{"compound": "lead aluminum tin oxide PbAl2SnO6", "space_group": "No. 38", "method": "PBEsol", "median energy of the optical transitions [eV]": 6.234}
{"compound": "Ag2HfSSe2", "space_group": "No. 12", "method": "r²SCAN", "median energy of the optical transitions [eV]": 4.303}
{"compound": "strontium lead telluride SrPb2Te3", "space_group": "No. 164", "system": "on the lattice of SrCa2Te3", "method": "r²SCAN", "median energy of the optical transitions [eV]": 3.292}
{"compound": "Na3AsS4 (sodium thioarsenate)", "space_group": "No. 31", "method": "r²SCAN", "median energy of the optical transitions [eV]": 6.951}
{"compound": "Li2CuSbS4", "space_group": "No. 7", "system": "+2% biaxial strain in the (001) plane, other dimensions held", "method": "r²SCAN", "median energy of the optical transitions [eV]": 4.857, "energy relative to the unstrained cell [meV/atom]": 4.739, "mean in-plane stress, positive in tension [GPa]": 1.871}
{"compound": "4H-tin disulfide", "system": "at 6 GPa", "method": "TASK", "median energy of the optical transitions [eV]": 6.655}
{"compound": "ZnTe (zinc telluride)", "space_group": "No. 136", "system": "+4.5% shear strain between [110] and [001]", "method": "PBEsol", "median energy of the optical transitions [eV]": 4.212, "energy relative to the unstrained cell [meV/atom]": 3.407, "shear stress [GPa]": 0.830}
{"compound": "yttrium copper molybdenum oxide YCuMo2O8", "space_group": "No. 2", "method": "GW (G0W0@r²SCAN)", "median energy of the optical transitions [eV]": 6.003}
{"compound": "cadmium mercury sulfide Cd3HgS4", "space_group": "No. 160", "system": "+3% biaxial strain in the (11-20) plane", "method": "mBJ", "median energy of the optical transitions [eV]": 6.673}
{"compound": "magnesium silver fluoride MgAg2F8", "space_group": "No. 97", "system": "on the lattice of MgCu2F8", "method": "PBEsol", "median energy of the optical transitions [eV]": 3.966}
{"compound": "ZnO2 (zinc peroxide)", "space_group": "No. 205", "system": "+2% uniaxial strain along [110]", "method": "r²SCAN", "median energy of the optical transitions [eV]": 9.991, "energy relative to the unstrained cell [meV/atom]": 2.115, "uniaxial stress, positive in tension [GPa]": 3.520}
{"compound": "BaSrLaBiO6", "space_group": "No. 8", "system": "on the lattice of BaSrLaTaO6", "method": "PBEsol", "median energy of the optical transitions [eV]": 7.478}